Computed values

Task: estimate the r²SCAN+rVV10 with HSE06 band edges result for interstitial Ga in InGa2As3 in Cc (remark: further charges may be stable).
Answer: (0/+1) charge transition level above the VBM 1.00 eV and (0/+1) charge transition level below the CBM 0.00 eV